First-principles data

With r²SCAN+U, we obtain for chiolite-type Na5Fe3F14 [P4/mnc] (remark: has imaginary modes; without LO-TO splitting) a highest zone-center phonon of 604 cm⁻¹.
With PET-OMat-S (machine-learned potential), we obtain for Ge5 Si1 Sn2 [P3m1] (-1.5% uniaxial strain along [0001]) (remark: without LO-TO splitting) a highest zone-center phonon of 369 cm⁻¹.